ScIn₂ (#62); DFT-r2SCAN; (ρλ)_max (worst transport axis) 24.6 ×10⁻¹⁶ Ω m²
CaIn (#139); DFT-r2SCAN; (ρλ)_max (worst transport axis) 40.5 ×10⁻¹⁶ Ω m²
ScZr₃Al₈ (#160); DFT-r2SCAN; (ρλ)_max (worst transport axis) 33.6 ×10⁻¹⁶ Ω m²; current spin polarization -18 %
Ba₃Fe₂HfO₉ (#164); r2SCAN+U; (ρλ)_max (worst transport axis) 109 ×10⁻¹⁶ Ω m²; current spin polarization 100 %
Au₁₂In₃Sn (#25); DFT-r2SCAN; (ρλ)_max (worst transport axis) 13.8 ×10⁻¹⁶ Ω m²
PrCo₂B₂ (#139); DFT-r2SCAN; (ρλ)_max (worst transport axis) 15.8 ×10⁻¹⁶ Ω m²
Bi6TaO12 (R-3); DFT-r2SCAN; (ρλ)_max (worst transport axis) 78.8 ×10⁻¹⁶ Ω m²
LaMgInBi₃ (#11); r2SCAN+rVV10; (ρλ)_max (worst transport axis) 139 ×10⁻¹⁶ Ω m²
BaPd₂AsP (#139); DFT-r2SCAN; (ρλ)_max (worst transport axis) 47.8 ×10⁻¹⁶ Ω m²
Y₄Co₂Zn₃ (#10); DFT-r2SCAN; (ρλ)_max (worst transport axis) 28.7 ×10⁻¹⁶ Ω m²; current spin polarization 37 %
Cu₁₀Al₃ (#176); DFT-r2SCAN; (ρλ)_max (worst transport axis) 11.9 ×10⁻¹⁶ Ω m²
Sr₂Al₇ (#164); DFT-r2SCAN; (ρλ)_max (worst transport axis) 35.2 ×10⁻¹⁶ Ω m²
Ca3Pd2Ge3 (Cmcm); DFT-r2SCAN; (ρλ)_max (worst transport axis) 28.1 ×10⁻¹⁶ Ω m²
LaCoRuO₆ (#149); r2SCAN+U; (ρλ)_max (worst transport axis) 48.0 ×10⁻¹⁶ Ω m²; current spin polarization 100 %
TaNb₂Ru₅B₂ (#127); DFT-r2SCAN; (ρλ)_max (worst transport axis) 96.0 ×10⁻¹⁶ Ω m²
TaNb₂Pd₈ (#12); DFT-r2SCAN; (ρλ)_max (worst transport axis) 26.4 ×10⁻¹⁶ Ω m²
LaIr₂SnP (#129); DFT-r2SCAN; (ρλ)_max (worst transport axis) 41.3 ×10⁻¹⁶ Ω m²
Au₈Zn (#139); DFT-r2SCAN; (ρλ)_max (worst transport axis) 10.2 ×10⁻¹⁶ Ω m²
HfTa₅W₆ (#71); DFT-r2SCAN; (ρλ)_max (worst transport axis) 8.18 ×10⁻¹⁶ Ω m²
La₅AsTe₄ (#139); r2SCAN+rVV10; (ρλ)_max (worst transport axis) 30.7 ×10⁻¹⁶ Ω m²
ScZn₂In (#123); DFT-r2SCAN; (ρλ)_max (worst transport axis) 10.2 ×10⁻¹⁶ Ω m²
NbV4N2 (C2/m); DFT-r2SCAN; (ρλ)_max (worst transport axis) 14.6 ×10⁻¹⁶ Ω m²
Ba₂Sr₅Au₄ (#12); DFT-r2SCAN; (ρλ)_max (worst transport axis) 46.6 ×10⁻¹⁶ Ω m²
Ca₂Ir₃AuGe₄ (#115); DFT-r2SCAN; (ρλ)_max (worst transport axis) 34.0 ×10⁻¹⁶ Ω m²